GaPd2Mg2Sc5 (space group P4/mbm)
functional: DFT (r2SCAN)
hyperbolic window width: 0.00 eV
avg. Im ε_inter for λ from 800 to 2500 nm: 35

cubic Na3Sb (space group Fm-3m), holes
functional: r2SCAN+SOC
remark: The undoped crystal's own electrons and holes change the coefficient by 10 μV/K or more up to 10¹⁸ per cm³ at 900 K, and the second set's often at heavier doping and lower temperature too. Those values hang on the gap, and on giving electrons and holes the same relaxation time. r2SCAN usually makes a gap too narrow. HSE06 gives these bands a gap of 0.96 eV
Seebeck coefficient (1e+18 cm⁻³ doping, 300 K): 557 μV/K
Seebeck coefficient (1e+19 cm⁻³ doping, 300 K): 361 μV/K
Seebeck coefficient (1e+20 cm⁻³ doping, 300 K): 179 μV/K
Seebeck coefficient (1e+21 cm⁻³ doping, 300 K): 65 μV/K

HfTiSn2C4 (space group P3m1), -3% biaxial strain in the (11-20) plane, other dimensions held
functional: DFT (PBEsol)
E(ε) − E(0): 30.46 meV/atom
direction-averaged in-plane stress σip (positive for tension): -11.33 GPa

V2O5(001) [P21/m] grown on LuNbO4(22-1) [C2/c]
functional: r2SCAN+rVV10 with HSE06 band edges
valence band offset of V2O5 with respect to LuNbO4: -1.68 eV
conduction band offset of V2O5 with respect to LuNbO4: -4.05 eV